HSE06 run on calcium iron rhodium oxide (Ca₃FeRhO₆) (R3̄c, rhombohedral) finished: electronic permittivity = 4.58, refractive index = 2.14, birefringence = 0.376, reflectance below the gap = 0.132, electronic polarisability = 16.9 Å³ per formula unit
HSE06 run on Ba-Mg-Ag-In compound BaMgAg₂In (I4̄m2, tetragonal) (remark: doubtful: it includes the strain energy of another functional's geometry) finished: energy of formation = -0.28 eV/atom
r²SCAN run on CaIr₂GeSi (I4mm, tetragonal) finished: permittivity at 633 nm (ε1) = 3.7, permittivity at 633 nm (ε2) = 15
r²SCAN run on Tm-Cd compound TmCd₂ (P6/mmm, hexagonal), (0001) slab, a half layer of Tm termination above 2 Cd finished: work function = 2.93 eV
r2SCAN+rVV10 run on barium gold scandium selenide (BaAuScSe₃) (P2₁/m, monoclinic) finished: hole mass (along b) = 0.21 m_e, hole mass (at 10° from the normal to the bc plane) = 1.2 m_e, hole mass (at 10° from c) = 2.3 m_e
r2SCAN+rVV10 run on AlTe (R3m) finished: elastic constant (C11) = 77.4 GPa, elastic constant (C12) = 20.5 GPa, elastic constant (C13) = 8.9 GPa, elastic constant (C33) = 27.6 GPa, elastic constant (C44) = 8.6 GPa, elastic constant (C14) = 2.2 GPa
r2SCAN shifted to the HSE06 gap run on Cd(BF₄)F (C2/c, monoclinic) finished: onset of direct absorption at 1 per μm = 7.62 eV, computed onset above band gap = 0.95 eV, onset of direct absorption at 10 per μm = 8.57 eV, direct absorption at 589 nm = 0.00 per μm, efficiency of an ideal solar cell 0.5 μm thick by direct absorption = 0.0 %
HSE06+BSE run on CsC₂O₂ (C2/m, monoclinic), -1.2% [010] uniaxial strain finished: binding energy of the lowest direct exciton = 2.919 eV
r2SCAN with HSE06 band edges run on BaSr₂MgSi₂O₈ (P3̄m1, trigonal), O-site N, 6i site at (0.18, 0.82, 0.68), under the growth conditions most favorable for the defect finished: formation energy with Fermi level at valence band top (charge 0) = 2.17 eV, formation energy with Fermi level at valence band top (charge -1) = 4.67 eV
PBEsol run on ordered Si₀.₅Sn₀.₅ (P3m1, trigonal) (remark: doubtful: the gap is so narrow that the bands may be inverted) finished: mean electron mass = 0.12 m_e
HSE06 run on GdAlO3 perovskite (Pnma), temperature: 300 finished: share of the heat-carrying phonons' scattering that is by four-phonon collisions at 300 K by the Boltzmann equation in HSE06 = 4.3 %, free path beyond which half of the heat is carried at 300 K by the Boltzmann equation in HSE06 = 92.0 nm
r²SCAN run on Ac3ZnGe (C2/m) finished: site moments (Zn) = -0.04 μB